- TlZnGd (#194): r2SCAN magnetic moment per formula unit 7.5 μB
- Co2PdMn (#99): optB88-vdW (remark: another spin order may be lower) total magnetic moment per formula unit 6.83 μB
- C10H10Cl2CuN2 (#14): r2SCAN+rVV10 magnetic moment per formula unit 0.00 μB
- Nb2TiSi6 (#21): r2SCAN magnetic moment 0.00 μB per formula unit
- NiC2N2S2 (#12): HSE06 (remark: other calculations of this phase find no net moment) magnetic moment 2.00 μB per formula unit
- Li2Y2FeS5 (Cm): r2SCAN (remark: the magnetic order is undecided) total magnetic moment 0.00 μB per formula unit
- ZnCu2Zr (#225): PBEsol total magnetic moment per formula unit 0.00 μB
- SnCdY (#129): r2SCAN total magnetic moment 0.00 μB/formula unit
- CeFe2Cl8 (C2/m): r2SCAN+U+rVV10 total spin moment 0.00 μB/formula unit
- Sc4GeTe3 (Cmmm): r2SCAN+rVV10 magnetic moment 0.00 μB/formula unit
- Sr2Te5Br2 (#63): rev-vdW-DF2 total spin moment 0.00 μB per formula unit
- Re2USi2 (#139): r2SCAN (remark: the magnetic order is undecided) total spin moment per formula unit 2.19 μB